First-principles data

NbTa5P6 (space group No. 174) / BLYP / unit cell volume 230.2 Å³ / number of formula units Z 1 / volume per atom 19.18 Å³
Al4In2AsP3Sb2 (space group No. 5) / DFT-PBEsol / unit cell volume 600.7 Å³ / number of formula units Z 2 / volume per atom 25.03 Å³